compound  method  remark  second harmonic generation (SHG) coefficient d14 [pm/V]
chalcopyrite silver indium sulfide  r2SCAN  signs depend on the cell's orientation  13.8